Computed values

Ba2WMoO8 in I-4; HSE06 hybrid DFT; volume of the unit cell 406.0 Å³; number of formula units Z 2
GeSi5N8 in Pm; DFT (PBE); cell volume V 153.4 Å³; number of formula units Z 1; volume per atom 10.96 Å³
Mg3HfZr5N3 in Cm; r2SCAN meta-GGA; unit-cell volume (Z = 2) 429.2 Å³
MgO in Fm-3m; r2SCAN meta-GGA; unit cell volume 73.82 Å³; number of atoms in the cell 8